Calculated properties

* RhIrSe3 [R-3]: r2SCAN+rVV10 cell volume (hexagonal axes) 565.8 Å³, number of formula units Z 6, volume per atom 18.86 Å³
* Li2PbSi [P63/mmc]: revPBE cell volume 187.8 Å³, number of atoms in the cell 8
* B3N2Sb [I-4m2]: DFT (PBE) cell volume (Z = 2) 119.6 Å³, volume per atom 9.971 Å³
* LuRh3Be2 [P6/mmm]: r2SCAN meta-GGA cell volume (Z = 1) 82.50 Å³
* simple cubic elemental bismuth: r2SCAN meta-GGA cell volume (1 atom) 34.52 Å³
* Cs4H4TeSSe2 [Cm]: HSE06 hybrid DFT (remark: doubtful: it relaxed to a cell whose proportions differ from the given one's by over 8%) cell volume (Z = 2) 865.4 Å³
* Be2Si2As3P [C2]: r2SCAN meta-GGA cell volume 293.9 Å³, number of formula units Z 2
* HfVN2 [P-6m2]: DFT (PBEsol) cell volume (Z = 1) 39.49 Å³
* KAgCdSeS [P-1]: PET-MAD-S 1.6+D3(BJ) (machine-learned potential) cell volume 267.0 Å³, number of atoms in the cell 10
* YTaO4 [P-4m2]: MACE-MPA-0 (machine-learned potential) cell volume (Z = 1) 70.07 Å³
* In2CuO4 [I4/mmm]: DFT (PBEsol) cell volume (Z = 2) 160.5 Å³
* NaBaP3O9 [P212121]: r2SCAN+D3 cell volume (56 atoms) 770.6 Å³
* Al12As9Sb2P [Pm]: DFT (PBE) cell volume (24 atoms) 582.5 Å³
* AuGe2BO6 [C2]: r2SCAN meta-GGA cell volume 526.8 Å³, number of formula units Z 4, volume per atom 13.17 Å³
* Lu2SbTe [P4/mmm]: WC cell volume 107.2 Å³, number of formula units Z 1, volume per atom 26.79 Å³
* TiSi3C4 [P3m1]: DFT-LDA cell volume (8 atoms) 86.30 Å³, volume per atom 10.79 Å³